[r²SCAN] ordered Ga0.9375Al0.0625O2H (Pm): unit-cell volume (64 atoms) = 521.6 Å³, volume per atom = 8.150 Å³
[r2SCANh] LaLiOS (P4/nmm): unit-cell volume = 140.7 Å³, number of atoms in the cell = 8, volume per atom = 17.59 Å³
[r²SCAN] TiSr4N4 (P-1): conventional cell volume (18 atoms) = 330.8 Å³
[r²SCAN] BaCsI3 (Pnma): cell volume (Z = 4) = 1016 Å³
[PET-MAD-S 1.6 (machine-learned potential)] ZrSi3O8 (Cmmm): conventional cell volume = 216.1 Å³, number of formula units Z = 2
[r2SCAN+SOC] Ga6La (P4/mmm): cell volume V (Z = 1) = 142.2 Å³
[LDA] GeScBiTe4 (I-4m2): volume of the conventional unit cell = 415.5 Å³, number of atoms in the cell = 14
[r2SCAN+rVV10] Se8S2Cl4 (P1): cell volume V = 390.2 Å³, number of atoms in the cell = 14, volume per atom = 27.87 Å³
[r²SCAN] SrLaCuS3 (Pnma): unit cell volume (Z = 4) = 537.6 Å³
[SevenNet-0 (machine-learned potential)] Fe9Y2Gd (R3m): unit cell volume (hexagonal axes, Z = 3) = 548.7 Å³, volume per atom = 15.24 Å³
[r²SCAN] Ga2IrNiFe2Mn2 (P-4m2): unit-cell volume (Z = 1) = 101.1 Å³, volume per atom = 12.64 Å³
[MACE-MPA-0 (machine-learned potential)] SnHf4C2Se (P-6m2): unit cell volume = 134.1 Å³, number of formula units Z = 1
[r2SCAN+rVV10] SnTe8 (P3_121): unit cell volume (Z = 3) = 858.1 Å³
[MACE-MPA-0 (machine-learned potential)] quaternary Heusler MnRhCoSn (F-43m): cell volume (16 atoms) = 235.5 Å³, volume per atom = 14.72 Å³
[r²SCAN] MnTiAs2 (P-3m1): volume of the unit cell = 69.76 Å³, number of atoms in the cell = 4
[r²SCAN] MnP-type PtGe (Pnma): cell volume (Z = 4) = 131.4 Å³
[r²SCAN] Hg3Cd3S4Se2 (P3m1): unit cell volume (12 atoms) = 322.2 Å³
[r²SCAN] LiPr2C2N4F3 (C2/c): conventional cell volume = 591.4 Å³, number of formula units Z = 4
[GGA-PBEsol] Zn3Mg2Se3Te2 (R3m): unit cell volume (hexagonal axes) = 786.6 Å³, number of formula units Z = 3
[GGA-PBEsol] Al3CuTi2 (Pm) (remark: doubtful: it relaxed to a cell whose proportions differ from the given one's by over 8%): cell volume V (Z = 1) = 91.14 Å³
[r2SCAN+D3(BJ)-ATM] MgCd2Zn3Se6 (Cm): cell volume = 599.0 Å³, number of atoms in the cell = 24, volume per atom = 24.96 Å³
[GGA-PBEsol] LuMn2O6 (P-31m): cell volume (9 atoms) = 96.03 Å³
[r2SCAN+rVV10] YCeNa2Se4 (P2/m): unit cell volume = 210.3 Å³, number of atoms in the cell = 8
[r²SCAN] Nb3Si2 (P4/mbm): unit-cell volume (Z = 2) = 158.7 Å³, volume per atom = 15.87 Å³